Q: What does DFT-r2SCAN give for a Cl-on-O substitution (ClO) (4-fold site) in orthorhombic NiCu3O6 (Cmmm) (1 of 18 replaced)?
A: The substitutional energy is 1.03 eV.

Q: What does DFT-PBEsol give for an As-on-Se substitution (AsSe) (site 2 of 2) in tetragonal LaLuCu2O2Se2 (P4mm) (1 of 8 replaced)?
A: The substitutional energy is 1.11 eV.

Task: estimate the DFT-PBEsol result for Ga substituting for Sn in Pb4SnSeTe4 (R-3m) (1 in 4).
Answer: substitutional energy 0.55 eV

Task: estimate the DFT-r2SCAN result for a Cd-on-Mn substitution (CdMn) in rhombohedral Mn2Co4AlGe (R-3m) (1 of 8 replaced).
Answer: substitutional energy 2.52 eV

Q: What does DFT-HSE06 give for a Sn-on-Al substitution (SnAl) in cubic HfPdAgAl (F-43m) (1 of 8 replaced)?
A: The substitutional energy is 0.23 eV.

Task: estimate the vdW-DF-cx result for a K-on-Zr substitution (KZr) (site 1 of 4) in trigonal Zr5Te6 (P-3m1) (1 of 15 replaced) (remark: doubtful: it includes the strain energy of another functional's geometry).
Answer: substitutional energy 2.00 eV

Q: What does TM give for a Zn-on-In substitution (ZnIn) (site 2 of 4) in monoclinic AuInSn (Cm) (1 of 12 replaced) (remark: doubtful: it includes the strain energy of another functional's geometry)?
A: The substitutional energy is 0.37 eV.

Task: estimate the DFT-HSE06 result for Mo substituting for Nb (next to 9 Nb and 5 Ta) in Ta2Nb5 (C2/m) (1 in 20).
Answer: substitutional energy -0.23 eV

Task: estimate the rev-vdW-DF2 result for a Lu-on-Y substitution (LuY) (14-fold site) in hexagonal Y6NiIn2 (P-62m) (1 of 18 replaced) (remark: doubtful: it includes the strain energy of another functional's geometry).
Answer: substitutional energy 0.02 eV

Q: What does r2SCAN+rVV10 give for a Br-on-S substitution (BrS) (site 5 of 5) in trigonal Cd4Zn4S5Te3 (P3m1) (1 of 15 replaced)?
A: The substitutional energy is 0.91 eV.

Q: What does DFT-r2SCAN give for Ti substituting for Nb in Hf2NbC3 (P-3m1) (1 in 4)?
A: The substitutional energy is -0.55 eV.

Q: What does SG4 give for an In-on-Zn substitution (InZn) in tetragonal Sc2Cu2Zn (P4/mbm) (1 of 6 replaced) (remark: doubtful: it includes the strain energy of another functional's geometry)?
A: The substitutional energy is -0.76 eV.

Task: estimate the SCAN+rVV10 result for a Sr-on-Ba substitution (Sr_Ba) (10-fold site) in tetragonal Ba3VO5 (I4/mcm) (1 of 12 replaced) (remark: doubtful: it includes the strain energy of another functional's geometry).
Answer: substitutional energy 0.52 eV

Task: estimate the DFT-PBEsol result for a Rh-on-Co substitution (RhCo) in hexagonal CaCo2In9 (P6/mmm) (1 of 6 replaced).
Answer: substitutional energy -1.03 eV

Q: What does r2SCAN+rVV10 give for a Pb-on-Tl substitution (PbTl) in rhombohedral SrTl2O2 (R-3m) (1 of 14 replaced)?
A: The substitutional energy is 0.59 eV.

Task: estimate the MACE-MPA-0 (machine-learned potential) result for Ge substituting for In in HfIn2 (P4/mmm) (1 in 16).
Answer: substitutional energy -0.19 eV

Q: What does DFT-HSE06 give for a Pb-on-Ag substitution (PbAg) in orthorhombic PtAg (Pmmn) (1 of 16 replaced) (remark: doubtful: it includes the strain energy of another functional's geometry)?
A: The substitutional energy is 0.16 eV.

Task: estimate the PET-MAD-S 1.6 (machine-learned potential) result for a Zn-on-Ag substitution (ZnAg) (site 2 of 2) in tetragonal Mg4Ag3Ga (P4/mmm) (1 of 12 replaced).
Answer: substitutional energy 0.28 eV

Q: What does r2SCAN+D3(BJ) give for a C-on-N substitution (CN) (site 1 of 4) in rhombohedral Sn3Ge2SiN8 (R3m) (1 of 32 replaced)?
A: The substitutional energy is 3.54 eV.

Task: estimate the DFT-r2SCAN result for a Pb-on-Al substitution (PbAl) in cubic ScAgCuAl (F-43m) (1 of 8 replaced).
Answer: substitutional energy 0.69 eV

Q: What does DFT-PBEsol give for a Sb-on-Si substitution (SbSi) in orthorhombic SrRh2SiGe (Cmme) (1 of 6 replaced)?
A: The substitutional energy is 0.74 eV.

Task: estimate the DFT-r2SCAN result for a Sn-on-Zn substitution (SnZn) (6-fold site) in ordered inverse spinel dizinc titanate (1 of 8 replaced).
Answer: substitutional energy 2.16 eV

Task: estimate the PET-OMat-S (machine-learned potential) result for a Cr-on-Mo substitution (CrMo) in tetragonal Nb2MoSi2 (P4/mbm) (1 of 6 replaced).
Answer: substitutional energy 0.46 eV

Task: estimate the DFT-PBEsol result for a Zr-on-Nb substitution (ZrNb) in double perovskite Sr2InNbO6 (P21/c) (1 of 4 replaced).
Answer: substitutional energy 1.02 eV

Task: estimate the DFT-r2SCAN result for a Cs-on-Rb substitution (CsRb) in cubic Rb2LiAlH6 (Fm-3m) (1 of 8 replaced).
Answer: substitutional energy 0.20 eV

Q: What does DFT (LDA) give for B on the Zn site (site 2 of 2) in CdHgZn2Te4 (R3m, rhombohedral) (1 in 8) (remark: doubtful: it includes the strain energy of another functional's geometry)?
A: The substitutional energy is 3.48 eV.

Task: estimate the DFT-r2SCAN result for a Ge-on-As substitution (GeAs) (site 3 of 4) in monoclinic CoPdAs6 (C2/m) (1 of 24 replaced).
Answer: substitutional energy -0.13 eV

Task: estimate the AM05 result for Lu substituting for Sc (8-fold site) in Sc3PtNi2 (P4/mmm) (1 in 12) (remark: doubtful: it includes the strain energy of another functional's geometry).
Answer: substitutional energy 0.12 eV

Task: estimate the DFT-r2SCAN result for an Y-on-La substitution (YLa) in trigonal Mg3La3PdAu2 (P31m) (1 of 9 replaced).
Answer: substitutional energy -0.09 eV

Q: What does DFT-r2SCAN give for a Sb-on-Ge substitution (SbGe) (site 1 of 3) in orthorhombic MgLa2Ir3Ge4 (C222) (1 of 12 replaced)?
A: The substitutional energy is 0.38 eV.

Task: estimate the DFT-PBEsol result for a N-on-P substitution (N_P) (site 1 of 2) in triclinic SrV2P4O14 (P-1) (1 of 8 replaced).
Answer: substitutional energy 8.11 eV

Task: estimate the SOGGA11 result for a Mg-on-Ti substitution (MgTi) (6-fold site) in hexagonal titanium(II) oxide (P-62m) (1 of 18 replaced) (remark: doubtful: it includes the strain energy of another functional's geometry).
Answer: substitutional energy 0.86 eV